First-principles data

AMSET without the carriers' screening of phonons (r2SCAN's bands fitted to HSE06's, with spin-orbit coupling) gives Cu3Au3Ta2Te8 in R3m (temperature: 600, bands: hse06, carriers: electrons, doping: 19) a Seebeck coefficient with 10¹⁹ electrons per cm³ at 600 K by AMSET of -499 μV/K.

AMSET without the carriers' screening of phonons (r2SCAN's bands fitted to HSE06's, with spin-orbit coupling) gives Mg3As2Te2Se4 in R-3m (temperature: 600, bands: hse06, carriers: electrons, doping: 19) a Seebeck coefficient with 10¹⁹ electrons per cm³ at 600 K by AMSET of -372 μV/K, a peak power factor with electrons at 600 K by AMSET of 18.5 μW/(cm K²), a peak power factor with electrons at 600 K by AMSET along the best axis of 26.9 μW/(cm K²), a ratio of the best axis's peak power factor with electrons at 600 K by AMSET to the worst axis's at that doping of 14.8 and a peak figure of merit with electrons at 600 K for an assumed lattice of 0.65.

AMSET without the carriers' screening of phonons (r2SCAN's bands fitted to HSE06's, with spin-orbit coupling) predicts that ScSiTe3 in R-3 (temperature: 600, bands: hse06, carriers: electrons, doping: 19) has a Seebeck coefficient with 10¹⁹ electrons per cm³ at 600 K by AMSET of -460 μV/K, a peak power factor with electrons at 600 K by AMSET of 21.0 μW/(cm K²), a peak power factor with electrons at 600 K by AMSET along the best axis of 31.4 μW/(cm K²), a ratio of the best axis's peak power factor with electrons at 600 K by AMSET to the worst axis's at that doping of 631.3 and a peak figure of merit with electrons at 600 K for an assumed lattice of 0.86.